Computed values

BaLa$_2$O$_4$ (barium lanthanum oxide) in Fd-3m, native O interstitial | r²SCAN with HSE06 band edges | ZPL (h⁺ capture at q = -1) 2.57 eV | Franck-Condon shift d$_{FC}$ for capture of a hole by a center of charge -1 2.14 eV | average phonon energy for hole capture in charge state -1 25 meV | lower bound on the Huang–Rhys factor S for hole capture in charge state -1 84.4 | classical energy barrier for hole capture by multiphonon emission at charge -1 0.02 eV
γ-BiB3O6 in P21/c, interstitial H | r²SCAN with HSE06 band edges | ZPL (h⁺ capture at q = -1) 3.55 eV | Franck-Condon shift d$_{FC}$ for capture of a hole by a center of charge -1 2.15 eV | average phonon energy for hole capture in charge state -1 63 meV | lower bound on the Huang–Rhys factor S for hole capture in charge state -1 34.0 | classical energy barrier for hole capture by multiphonon emission at charge -1 0.23 eV | free-to-bound emission peak (radiative hole capture, initial q = -1) 1.40 eV
Sr$_3$AlSb$_3$ (strontium aluminum antimonide) in Cmce, native Al interstitial | r²SCAN+rVV10 with HSE06 band edges | zero-phonon line (ZPL) for electron capture at q = +2 0.58 eV | lattice relaxation energy for electron capture by the +2 charge state 0.34 eV
sulvanite-type Cu$_3$TaTe$_4$, Mg-for-Cu substitution | r²SCAN+rVV10 with HSE06 band edges (remark: further charges may be stable) | ZPL (h⁺ capture at q = 0) 1.21 eV | Franck-Condon shift d$_{FC}$ for capture of a hole by a center of charge 0 0.04 eV | free-to-bound emission peak (radiative hole capture, initial q = 0) 1.17 eV | photoluminescence linewidth at room temperature for recombination of a valence-band hole with the defect in charge state 0 0.10 eV
BaGa(BO$_3$)F$_2$ in P6$_3$/m, Be-for-B substitution | r²SCAN with HSE06 band edges | zero-phonon line (ZPL) for electron capture at q = 0 4.99 eV | lattice relaxation energy for electron capture by the 0 charge state 1.55 eV | mean phonon energy ħω for electron capture at q = 0 64 meV | Huang–Rhys factor S (lower bound, electron capture, q = 0) 24.1 | classical CC-diagram barrier to nonradiative electron trapping by a defect of charge 0 1.92 eV | E$_{em}$ (radiative e⁻ capture, initial charge 0) 3.45 eV
K2LiInAs2 in Cmce, C on As's site, site 8e at 0.25 0.4 0.25 | r²SCAN+rVV10 with HSE06 band edges | zero-phonon line (ZPL) for electron capture at q = 0 0.72 eV | lattice relaxation energy for electron capture by the 0 charge state 0.28 eV | mean phonon energy ħω for electron capture at q = 0 29 meV | Huang–Rhys factor S (lower bound, electron capture, q = 0) 9.5 | classical CC-diagram barrier to nonradiative electron trapping by a defect of charge 0 0.18 eV | E$_{em}$ (radiative e⁻ capture, initial charge 0) 0.44 eV
ordered Mg$_{0.5}$Hg$_{0.5}$Se in P3m1, native Se interstitial | r²SCAN+rVV10 with HSE06 band edges | zero-phonon line (ZPL) for electron capture at q = +1 0.73 eV | lattice relaxation energy for electron capture by the +1 charge state 0.37 eV | E$_{em}$ (radiative e⁻ capture, initial charge +1) 0.36 eV | emission FWHM at room temperature for electron capture in charge state +1 0.33 eV
α-Ga2O3 in R-3c, S on O's site | r²SCAN with HSE06 band edges (remark: further charges may be stable) | zero-phonon line (ZPL) for electron capture at q = +2 2.62 eV | lattice relaxation energy for electron capture by the +2 charge state 2.56 eV | mean phonon energy ħω for electron capture at q = +2 52 meV | Huang–Rhys factor S (lower bound, electron capture, q = +2) 48.9 | classical CC-diagram barrier to nonradiative electron trapping by a defect of charge +2 0.00 eV
rhombohedral BaSnF6 in #148, H_i center | r²SCAN with HSE06 band edges | ZPL (h⁺ capture at q = -1) 5.66 eV | Franck-Condon shift d$_{FC}$ for capture of a hole by a center of charge -1 3.03 eV | free-to-bound emission peak (radiative hole capture, initial q = -1) 2.64 eV | photoluminescence linewidth at room temperature for recombination of a valence-band hole with the defect in charge state -1 1.05 eV
HgCd2Te3 in Cmc21, Te on Hg's site | r²SCAN+rVV10 with HSE06 band edges | zero-phonon line (ZPL) for electron capture at q = +1 0.81 eV | lattice relaxation energy for electron capture by the +1 charge state 0.45 eV | mean phonon energy ħω for electron capture at q = +1 13 meV | classical CC-diagram barrier to nonradiative electron trapping by a defect of charge +1 0.07 eV | E$_{em}$ (radiative e⁻ capture, initial charge +1) 0.37 eV | emission FWHM at room temperature for electron capture in charge state +1 0.36 eV
RbHfF$_5$ (rubidium hafnium fluoride) in Cmce, Al-for-Hf substitution | r²SCAN with HSE06 band edges | zero-phonon line (ZPL) for electron capture at q = 0 6.09 eV | lattice relaxation energy for electron capture by the 0 charge state 2.43 eV | mean phonon energy ħω for electron capture at q = 0 62 meV | Huang–Rhys factor S (lower bound, electron capture, q = 0) 39.4 | classical CC-diagram barrier to nonradiative electron trapping by a defect of charge 0 1.38 eV | E$_{em}$ (radiative e⁻ capture, initial charge 0) 3.66 eV
ordered InAs$_{0.5}$P$_{0.5}$ in I-42d, Ni-for-In substitution | r²SCAN+rVV10 with HSE06 band edges | ZPL (h⁺ capture at q = -1) 0.47 eV | Franck-Condon shift d$_{FC}$ for capture of a hole by a center of charge -1 0.15 eV | average phonon energy for hole capture in charge state -1 20 meV | lower bound on the Huang–Rhys factor S for hole capture in charge state -1 7.6 | classical energy barrier for hole capture by multiphonon emission at charge -1 0.17 eV | free-to-bound emission peak (radiative hole capture, initial q = -1) 0.32 eV
C$_6$H$_4$CsNO$_3$ in P2$_1$/c, F-for-O substitution, crystallographic site 4e, x/a = 0.14, y/b = 0.49, z/c = 0.16 | r²SCAN+rVV10 with HSE06 band edges (remark: further charges may be stable) | ZPL (h⁺ capture at q = 0) 1.92 eV | Franck-Condon shift d$_{FC}$ for capture of a hole by a center of charge 0 0.60 eV | average phonon energy for hole capture in charge state 0 155 meV | classical energy barrier for hole capture by multiphonon emission at charge 0 0.73 eV | free-to-bound emission peak (radiative hole capture, initial q = 0) 1.32 eV
MgZnSe2 in I-42d, F on Se's site | r²SCAN+rVV10 with HSE06 band edges | ZPL (h⁺ capture at q = -1) 1.83 eV | Franck-Condon shift d$_{FC}$ for capture of a hole by a center of charge -1 0.82 eV | average phonon energy for hole capture in charge state -1 19 meV | lower bound on the Huang–Rhys factor S for hole capture in charge state -1 42.2 | classical energy barrier for hole capture by multiphonon emission at charge -1 0.31 eV | free-to-bound emission peak (radiative hole capture, initial q = -1) 1.01 eV
InSiSe3 in P-31m, Si vacancy | r²SCAN+rVV10 with HSE06 band edges (remark: further charges may be stable) | ZPL (h⁺ capture at q = 0) 0.87 eV | Franck-Condon shift d$_{FC}$ for capture of a hole by a center of charge 0 0.38 eV | average phonon energy for hole capture in charge state 0 21 meV | lower bound on the Huang–Rhys factor S for hole capture in charge state 0 18.5 | classical energy barrier for hole capture by multiphonon emission at charge 0 0.15 eV | free-to-bound emission peak (radiative hole capture, initial q = 0) 0.48 eV
CaGa$_2$Se$_4$ (calcium gallium selenide) in I422, Ca antisite on the Ga site | r²SCAN+rVV10 with HSE06 band edges | zero-phonon line (ZPL) for electron capture at q = 0 1.37 eV | lattice relaxation energy for electron capture by the 0 charge state 0.48 eV | mean phonon energy ħω for electron capture at q = 0 19 meV | Huang–Rhys factor S (lower bound, electron capture, q = 0) 25.8 | classical CC-diagram barrier to nonradiative electron trapping by a defect of charge 0 0.41 eV | E$_{em}$ (radiative e⁻ capture, initial charge 0) 0.89 eV